With LAK, we obtain for Ru2NiCuAl2 (P4mm, no. 99) (at 5 GPa) a calculated VBM–CBM gap of 0.00 eV.
With r²SCAN, we obtain for Sn4HgSe5 (I4/m) a calculated VBM–CBM gap of 0.00 eV.
Calculations on Tl2GeAs2S6 (P-3, no. 147) with HSE06 yield a calculated VBM–CBM gap of 1.32 eV.
With r2SCAN+rVV10, we obtain for RbAuUTeSe2 (Cmcm, no. 63) a calculated VBM–CBM gap of 0.55 eV.
As measured, Sb2O5 (phase not stated) has a band gap of 3.0 eV (anodic passive film on the metal). With r2SCAN+D3(BJ)-ATM, we obtain for diantimony pentoxide (Fdd2, no. 43) (+1% biaxial strain in the (001) plane) a calculated VBM–CBM gap of 1.64 eV.
With HSE06, we obtain for ordered Mg0.75Zn0.25S (I-42m, no. 121) a calculated VBM–CBM gap of 4.22 eV.
With rMGGAC, we obtain for Zr2N2AtI (C2/c, no. 15) a calculated VBM–CBM gap of 1.65 eV.
Measurements on CaSnO3 (perovskite, Pnma) find an optical gap of 4.44 eV. Calculations on calcium tin oxide (I4/mcm, no. 140) with HSE06 yield a calculated VBM–CBM gap of 4.05 eV.
Calculations on Ca4N2ClI (P-6m2, no. 187) (-2% uniaxial strain along [11-20]) with evGW@r2SCAN yield a calculated VBM–CBM gap of 4.12 eV.
With HSE06, we obtain for MnFe5CoGe (P2/m, no. 10) (+1% biaxial strain in the (100) plane) a calculated VBM–CBM gap of 0.00 eV.
With HSE06, we obtain for ZnBeGe2N4 (Pc) a calculated VBM–CBM gap of 3.99 eV.
With mTASK, we obtain for argyrodite-type Li6PSe5Cl a calculated VBM–CBM gap of 2.77 eV.